DFT (LDA) gives Bi3SbS6 in R3m a volume of the conventional unit cell (hexagonal axes, 30 atoms) of 719.8 Å³ and a volume per atom of 23.99 Å³.